DFT results

According to r²SCAN+D4, ScTeCl (Pmmn) has a unit cell volume of 173.4 Å³, a number of atoms in the cell of 6 and a volume per atom of 28.90 Å³.
According to DFT-HSE06, Ba2CoSbO6 (P4mm) has a unit cell volume (10 atoms) of 133.2 Å³ and a volume per atom of 13.32 Å³.
According to DFT-PBEsol, tetragonal Sr4In5La (P4/mmm) has a unit cell volume (10 atoms) of 314.9 Å³ and a volume per atom of 31.49 Å³.
At the DFT-PBEsol level, tetragonal CaHfV2O8 (I-4m2) shows a unit cell volume (Z = 2) of 296.0 Å³ and a volume per atom of 12.33 Å³.
At the DFT-r2SCAN level, tetragonal MgMo2O4 (I-4m2) shows a unit cell volume (Z = 4) of 298.8 Å³.
At the DFT-r2SCAN level, In3Ga4P6As (R3m) shows a unit cell volume (hexagonal axes, Z = 3) of 964.0 Å³.
At the PET-OMAD-S (machine-learned potential) level, cubic Zn2Si (Fm-3m) shows a unit cell volume (12 atoms) of 196.7 Å³.
At the PET-OMat-S+D3(BJ) (machine-learned potential) level, tetragonal Bi2OS2 (P4/nmm) shows a unit cell volume (10 atoms) of 216.2 Å³.
At the DFT-r2SCAN level, cubic Th4Ru7Sb6 (Im-3m) shows a unit cell volume of 699.7 Å³ and a number of atoms in the cell of 34.
According to DFT-PBEsol, SnGePb4 (P-3m1) has a unit cell volume of 440.4 Å³ and a number of atoms in the cell of 12.
At the PET-OMat-S (machine-learned potential) level, CaFeCoP2 (I-4m2) shows a unit cell volume (10 atoms) of 143.9 Å³.
At the DFT-PBE level, tetragonal HfZr3O8 (P-4m2) shows a unit cell volume of 137.9 Å³ and a number of formula units Z of 1.
According to r²SCAN+rVV10, tetragonal MgCo2B2 (I4/mmm) has a unit cell volume of 95.72 Å³ and a number of atoms in the cell of 10.
According to DFT-PBEsol, orthorhombic Ag3Sn (Imm2) has a unit cell volume of 146.6 Å³, a number of atoms in the cell of 8 and a volume per atom of 18.32 Å³.
At the PET-OMat-S (machine-learned potential) level, tetragonal ordered Mg0.2Zn0.8S0.6Se0.4 (I-4m2) shows a unit cell volume (20 atoms) of 442.1 Å³ and a volume per atom of 22.10 Å³.
According to r²SCAN+rVV10, MoRuCu (I4mm) has a unit cell volume (Z = 2) of 81.60 Å³ and a volume per atom of 13.60 Å³.
At the DFT-PBEsol level, rhombohedral Ga7As4Sb3 (R3m) shows a unit cell volume (hexagonal axes) of 1057 Å³ and a number of formula units Z of 3.
At the DFT-r2SCAN level, Hf3B2C2 (R-3m) shows a unit cell volume (hexagonal axes) of 239.6 Å³ and a number of atoms in the cell of 21.
At the DFT-PBE level, cubic Ti3NiAl2C (Fd-3m) shows a unit cell volume (Z = 16) of 1503 Å³.
At the DFT (LDA) level, trigonal ordered Mg0.25Zn0.75Se (P3m1) shows a unit cell volume of 180.6 Å³ and a number of atoms in the cell of 8.
At the PBE+D3(BJ) level, monoclinic SnMgO2 (P21/m) shows a unit cell volume (8 atoms) of 126.2 Å³.
At the r²SCAN+rVV10 level, orthorhombic BaAg2AsSe4 (I222) shows a unit cell volume (Z = 2) of 428.5 Å³ and a volume per atom of 26.78 Å³.
According to r²SCAN+D4, rhombohedral NaBO2 (R-3c) has a unit cell volume (hexagonal axes, Z = 18) of 763.9 Å³.
At the DFT-r2SCAN level, monoclinic Ba2GdPaO6 (P21/c) shows a unit cell volume of 340.4 Å³ and a number of formula units Z of 2.